Calculated properties

BaLuInTe4 (Pnma) by r2SCAN+rVV10 => volume of the conventional unit cell 934.6 Å³, number of atoms in the cell 28
monoclinic lead niobate (PbNb2O6) (C2/c) by r2SCAN meta-GGA => volume of the conventional unit cell 475.9 Å³, number of formula units Z 4
tetragonal Os2YGeAs (I4mm) by DFT (PBEsol) => volume of the conventional unit cell (10 atoms) 174.2 Å³
Janus SnSeS (P3m1) by r2SCAN+rVV10 => volume of the conventional unit cell (Z = 1) 74.01 Å³
hexagonal LiKO2 (P6_3/mmc) by DFT (PBEsol) => volume of the conventional unit cell 101.5 Å³, number of atoms in the cell 8, volume per atom 12.69 Å³
orthorhombic WNdN3 (Pna2_1) by r2SCAN meta-GGA => volume of the conventional unit cell 252.8 Å³, number of atoms in the cell 20
tetragonal Mg2SeTe (I-42d) by DFT-LDA => volume of the conventional unit cell 468.5 Å³, number of atoms in the cell 16
orthorhombic GaCd3 (Cmcm) by PET-OMat-S (machine-learned potential) => volume of the conventional unit cell (16 atoms) 358.0 Å³
monoclinic GeSn5O6 (Cm) by MACE-MPA-0 (machine-learned potential) => volume of the conventional unit cell (Z = 2) 447.8 Å³
tetragonal copper iron diselenide (CuFeSe2) (P-42m) by OFR2 => volume of the conventional unit cell (8 atoms) 157.8 Å³
K2AsF5 (I4mm) by DFT-LDA => volume of the conventional unit cell 245.2 Å³, number of formula units Z 2, volume per atom 15.33 Å³
orthorhombic Nb2BiKO6 (Pmm2) by DFT (PBE) => volume of the conventional unit cell (10 atoms) 137.0 Å³
orthorhombic TKP (K3PO4) (Pnma) by r2SCAN meta-GGA => volume of the conventional unit cell (32 atoms) 536.0 Å³
triclinic RhCa16Si7O32 (P1) by r2SCAN meta-GGA => volume of the conventional unit cell (56 atoms) 776.2 Å³, volume per atom 13.86 Å³
KLaTe2 (R-3m) by DFT (PBE) => volume of the conventional unit cell (hexagonal axes) 476.3 Å³, number of formula units Z 3
monoclinic In2Te2S3 (C2/m) by rev-vdW-DF2 => volume of the conventional unit cell (Z = 2) 393.2 Å³
monoclinic VRuO2F6 (Pc) by r2SCAN+U => volume of the conventional unit cell 287.6 Å³, number of atoms in the cell 20, volume per atom 14.38 Å³
Cd4ZnSe2Te3 (Imm2) by DFT (PBEsol) => volume of the conventional unit cell 609.6 Å³, number of formula units Z 2, volume per atom 30.48 Å³
NaH6TeO6F (R3) by DFT (PBE) => volume of the conventional unit cell (hexagonal axes, 45 atoms) 444.0 Å³, volume per atom 9.866 Å³
W2CoPt2Si4 (P3m1) by DFT (PBEsol) => volume of the conventional unit cell (Z = 1) 140.5 Å³, volume per atom 15.61 Å³
monoclinic SnCuAg2Te4 (C2) by r2SCAN meta-GGA => volume of the conventional unit cell (16 atoms) 494.0 Å³
tetragonal magnesium gallium sulfide (MgGa2S4) (I-4) by r2SCAN meta-GGA => volume of the conventional unit cell (Z = 2) 311.2 Å³
AlB2-type VB2 (P6/mmm) by DFT (PBEsol) => volume of the conventional unit cell 23.15 Å³, number of atoms in the cell 3
GaB4AsSb4 (R3m) by DFT (PBEsol) => volume of the conventional unit cell (hexagonal axes, 30 atoms) 565.1 Å³, volume per atom 18.84 Å³